Calculated properties

compound	symmetry	case	theory	depth of the O K edge's first peak under the conduction band by the Bethe-Salpeter equation [eV]	linear dichroism of the O K edge [Mb]
Ho2O2(SO4)	C2/c, no. 15	element: O, site: O3	BSE on r2SCAN	1.1	1.04